DFT results

formula, space group, case, theory, "least vertical distance from the electrons' band to the next, near its edge, in HSE06, up to 5 eV [eV]"
monoclinic GeTeO5, P2_1/c, carriers: electrons, hybrid DFT (HSE06), 1.58